Simulation summary

Calculations on CLi2Sr2Te [Pmn2_1] with MACE-MPA-0 (machine-learned potential) (remark: doubtful: it relaxed to a cell whose proportions differ from the given one's by over 8%) yield a unit-cell volume of 284.5 Å³ and a number of formula units Z of 2. Calculations on CdGa2Se4 [P-42m] with HSE06 yield a unit-cell volume (Z = 1) of 183.9 Å³. Calculations on Ba4BiInO8 [C2/m] with HSE06 yield a unit-cell volume of 480.5 Å³ and a number of atoms in the cell of 28. Calculations on O4Os [I-42m] with r²SCAN+rVV10 yield a unit-cell volume (Z = 2) of 150.4 Å³ and a volume per atom of 15.04 Å³. With r2SCAN, we obtain for PdRh2Sn [I4/mmm] a unit-cell volume (8 atoms) of 123.4 Å³. Calculations on Ti3Pd2Zn [P4mm] with r2SCAN yield a unit-cell volume of 92.97 Å³ and a number of atoms in the cell of 6. With LDA, we obtain for rocksalt OZn [Fm-3m] a unit-cell volume (8 atoms) of 74.01 Å³. Calculations on RuSeTeZr6 [P-6] with r²SCAN-L yield a unit-cell volume of 188.1 Å³ and a number of formula units Z of 1. With PET-OMat-S (machine-learned potential), we obtain for VAu5Ag2 [I4/mmm] a unit-cell volume of 279.3 Å³, a number of formula units Z of 2 and a volume per atom of 17.46 Å³. With r2SCAN, we obtain for MnPdAs [P-62m] a unit-cell volume of 145.3 Å³ and a number of atoms in the cell of 9. With PET-OMat-S (machine-learned potential), we obtain for CoIn2Ni [P4/mmm] a unit-cell volume of 61.90 Å³ and a number of formula units Z of 1. With GFN1-xTB (tight binding), we obtain for ordered Al0.5Ga0.5P [Cm] a unit-cell volume (24 atoms) of 526.0 Å³. Calculations on Pb2Cd3SnTe6 [P3m1] with MS-PBEl yield a unit-cell volume (Z = 1) of 367.3 Å³. With r2SCAN, we obtain for Er3Ga8Rh3 [Immm] a unit-cell volume (Z = 2) of 490.3 Å³. Calculations on As2CaFeZn [P2_1/c] with r2SCAN yield a unit-cell volume (20 atoms) of 405.4 Å³ and a volume per atom of 20.27 Å³. With r2SCAN, we obtain for InO13Pb4Sb3 [R3m] a unit-cell volume (hexagonal axes, Z = 3) of 899.0 Å³. With r²SCAN+rVV10, we obtain for PbPt2Te3 [P-3m1] a unit-cell volume (12 atoms) of 310.2 Å³. Calculations on NbNiAl [Cmcm] with PBE yield a unit-cell volume of 341.8 Å³, a number of atoms in the cell of 24 and a volume per atom of 14.24 Å³. With r2SCAN, we obtain for BaCuPo2O7 [Ama2] a unit-cell volume of 662.2 Å³ and a number of atoms in the cell of 44. Calculations on GaIn3P4 [P-43m] with PET-OMat-S (machine-learned potential) yield a unit-cell volume of 199.6 Å³ and a number of formula units Z of 1. With r2SCAN, we obtain for LaO9P3 [C222_1] a unit-cell volume (Z = 4) of 729.0 Å³ and a volume per atom of 14.02 Å³. Calculations on BaCu3P3Sr2 [P-62m] with r²SCAN+rVV10 yield a unit-cell volume (9 atoms) of 192.2 Å³. Calculations on CdTi3Zn2 [Cmmm] with PBEsol yield a unit-cell volume of 190.6 Å³ and a number of atoms in the cell of 12. With MACE-MPA-0 (machine-learned potential), we obtain for LuO4Y [C2/m] a unit-cell volume of 305.6 Å³ and a number of atoms in the cell of 24.